Simulation summary

Within r²SCAN, graphite (carbon) in No. 194 (+3.6% [11-20]/[0001] shear strain) is found to have a calculated E_gap of 0.00 eV. Experimentally, unstrained C (graphite, P63/mmc) has a band gap of 0.0 eV (0 K). Within r²SCAN, WCrIr6 in No. 123 is found to have an imaginary part of the interband dielectric function at 3 eV of 32 and an imaginary part of the interband dielectric function at 5 eV of 10.